With r2SCAN meta-GGA, we obtain for La4GaSi3 [Pmm2] a ΔE_f of -0.8 eV/atom.
Calculations on NH4VO(PO4)·H2O [P2_1] with HSE06 hybrid DFT yield a max abs(m) in V atomic spheres of 0.72 μ_B.